Simulation summary

r2SCAN predicts that the (11-21) surface of CaAu2Zn3 (P6/mmm) has a work function φ of 3.93 eV.
r2SCAN predicts that ScAcO₂S (P4mm, tetragonal) has a Sc-site Vzz of 5.16 ×10²¹ V/m², a Sc quadrupolar asymmetry parameter ηQ of 0.00, an absolute value of eQV_zz/h at the scandium nucleus of 27.5 MHz, a Sc NQR frequency ν_NQR (highest line) of 5.89 MHz, an Ac-site Vzz of 15.7 ×10²¹ V/m² and an Ac quadrupolar asymmetry parameter ηQ of 0.00.
HSE06 predicts that MoTaAgO₆ (P3̄1c, trigonal) has a calculated lowest direct bandgap of 2.26 eV, a calculated band gap including spin-orbit coupling of 2.05 eV and a calculated smallest direct gap including spin–orbit coupling (SOC) of 2.23 eV.
r2SCAN predicts that In₅ZnCa₆ (Cmmm, orthorhombic) has a Zn-site Vzz of 0.71 ×10²¹ V/m², a Zn quadrupolar asymmetry parameter ηQ of 0.12, an absolute value of eQV_zz/h at the zinc nucleus of 2.10 MHz and a Zn NQR frequency ν_NQR (highest line) of 0.627 MHz.
r2SCAN + spin-orbit coupling predicts that free holes in MgB₂C₂ (Cmce, orthorhombic) (remark: The undoped crystal's own electrons and holes change the coefficient by 10 μV/K or more up to 10¹⁸ per cm³ at 900 K, and the second set's often at heavier doping and lower temperature too. Those values hang on the gap, and on giving electrons and holes the same relaxation time. r2SCAN usually makes a gap too narrow. HSE06 gives these bands a gap of 1.85 eV) has a peak relaxation-time-normalized power factor at 300 K of 22 ×10¹⁰ W/(m K² s), a peak relaxation-time-normalized power factor at 600 K of 69 ×10¹⁰ W/(m K² s) and a peak relaxation-time-normalized power factor at 900 K of 110 ×10¹⁰ W/(m K² s).
LDA predicts that a Ni substitutional on Co (NiCo) (site 4 of 5) in Pt₇Co₅ (Cm, monoclinic) (1 out of 15) has a DOS within ~0.4 eV of EF of 1.227 states/eV per atom, a spin polarization near EF of -41.59 %, a net spin magnetization integrated over the cell of 31.87 μB and a maximum local spin moment of 1.818 μB.
MACE-MPA-0+D3(BJ) (machine-learned potential) predicts that AlLaSe₃ (R3̄c, rhombohedral) (remark: doubtful: the cell is unstable against strain in DFT) has an elastic stiffness coefficient c44 of 19.57 GPa, a Poisson's ratio (Voigt–Reuss–Hill average) of 0.383, an isotropic aggregate VP of 4.131 km s⁻¹, a speed of sound (shear waves, polycrystal) of 1.796 km s⁻¹ and a Debye temperature ΘD from the average sound velocity of 211.8 K.
r2SCAN+rVV10 gives Cs₂AgCmI₆ (Fm3̄m, cubic) a Bader volume averaged over Cs sites of 44.0 Å³, a Bader volume averaged over Ag sites of 20.0 Å³, an average QTAIM atomic volume of Cm of 21.1 Å³ and a Bader volume averaged over I sites of 51.2 Å³.